HSE06 with spin-orbit coupling where it matters, at 300 K predicts that Mg2ZnO3 (No. 71) has a density of states effective mass for electrons mde with the HSE06 hybrid functional of 0.32 m_0. HSE06 with spin-orbit coupling where it matters, at 300 K gives HfOS (hafnium oxysulfide) (No. 198) a density of states effective mass for electrons mde with the HSE06 hybrid functional of 2.75 m_0.